DFT results

[r2SCAN+U] triclinic Ni₂CuGe₄O₁₂ (P1̄, no. 2): volume of the unit cell (19 atoms) = 214.5 Å³
[r2SCAN+rVV10] trigonal GaSiSe₃ (P3̄1m, no. 162): volume of the unit cell (10 atoms) = 230.8 Å³, volume per atom = 23.08 Å³
[r²SCAN] orthorhombic SnSc₂S₄ (Pnma, no. 62): volume of the unit cell (28 atoms) = 604.5 Å³
[LDA] orthorhombic ZnHgSe₂ (Pmc2₁, no. 26): volume of the unit cell = 197.8 Å³, number of formula units Z = 2
[PET-OMAD-S+D3(BJ) (machine-learned potential)] In4Al2Ga2S3Se5 (Pm): volume of the unit cell = 388.0 Å³, number of formula units Z = 1
[r²SCAN] LuPuO4 (P4/mmm): volume of the unit cell (6 atoms) = 72.90 Å³
[r²SCAN] tetragonal Nb₂TiAs (I4̄, no. 82): volume of the unit cell (32 atoms) = 544.6 Å³
[optB86b-vdW] MnOsSi4 (P4/mmm): volume of the unit cell (Z = 1) = 83.68 Å³
[PBE] tetragonal Hf₂BaCaO₆ (P4/mmm, no. 123): volume of the unit cell = 143.0 Å³, number of formula units Z = 1
[vdW-DF2] tetragonal CuNiPtFe (I4̄m2, no. 119): volume of the unit cell (8 atoms) = 110.9 Å³
[rev-vdW-DF2] wurtzite magnesium telluride (P6₃mc, no. 186): volume of the unit cell (4 atoms) = 135.9 Å³, volume per atom = 33.97 Å³
[MEAM (force field)] Co5Cu (P-3m1): volume of the unit cell (Z = 1) = 67.36 Å³
[r²SCAN] Zr5B3 (R-3m): volume of the unit cell (hexagonal axes) = 769.4 Å³, number of formula units Z = 6
[MACE-MPA-0 (machine-learned potential)] Pd7Fe (Fm-3m): volume of the unit cell (Z = 4) = 485.5 Å³, volume per atom = 15.17 Å³
[r²SCAN] hexagonal EuB₂O₃F₂ (P6₃cm, no. 185): volume of the unit cell = 157.9 Å³, number of formula units Z = 2
[PET-OMAD-S (machine-learned potential)] tetragonal TaSbO₅ (I4mm, no. 107): volume of the unit cell (14 atoms) = 258.5 Å³
[LDA] α-cristobalite GeO2 (P41212): volume of the unit cell (12 atoms) = 165.2 Å³
[PET-OMat (a learned potential that was trained on PBE), at its own relaxed structure and not DFT's] zinc blende gallium phosphide: volume of the unit cell = 167.0 Å³, number of formula units Z = 4
[PET-OMat-S (machine-learned potential)] monoclinic NiPdGe₂ (P2₁/m, no. 11): volume of the unit cell = 121.5 Å³, number of atoms in the cell = 8
[PBEsol] monoclinic Sn₂Pb₃S₃Te₂ (Cm, no. 8): volume of the unit cell (20 atoms) = 554.0 Å³
[PBEsol] Cr3RuCN3 (P3m1): volume of the unit cell = 66.88 Å³, number of formula units Z = 1
[r2SCAN+U] tetragonal W₈Cr₇BeSr₁₆O₄₈ (I4/m, no. 87): volume of the unit cell = 1925 Å³, number of atoms in the cell = 160
[PET-OMat-S (machine-learned potential)] tetragonal CuPdNi₂Mn₂ (I4mm, no. 107): volume of the unit cell (Z = 4) = 308.3 Å³
[PBE] tetragonal CoFe₃Pr₂Si₄ (P4mm, no. 99): volume of the unit cell = 158.1 Å³, number of atoms in the cell = 10
[r2SCAN+U] WMoO4 (Cmmm): volume of the unit cell = 141.4 Å³, number of formula units Z = 2
[PBEsol] orthorhombic ZnCs₂Si (Cmcm, no. 63): volume of the unit cell (Z = 4) = 576.1 Å³
[PBEsol] tetragonal K₂SeCl₂Br₄ (I4/m, no. 87): volume of the unit cell = 526.1 Å³, number of formula units Z = 2
[SevenNet-0 (machine-learned potential)] trigonal lutetium fluoride (LuF₃) (P3̄m1, no. 164): volume of the unit cell (4 atoms) = 55.05 Å³, volume per atom = 13.76 Å³
[PBEsol] Ru2Ga (Cmmm): volume of the unit cell = 84.21 Å³, number of formula units Z = 2
[SevenNet-l3i5 (machine-learned potential)] tetragonal Mg₂SO (P4/mmm, no. 123): volume of the unit cell = 55.29 Å³, number of atoms in the cell = 4, volume per atom = 13.82 Å³
[r²SCAN] orthorhombic NiSc₂As (Pnma, no. 62): volume of the unit cell = 289.3 Å³, number of atoms in the cell = 16, volume per atom = 18.08 Å³
[r²SCAN] cubic Ge₆SiO₈ (F4̄3m, no. 216): volume of the unit cell = 962.5 Å³, number of formula units Z = 4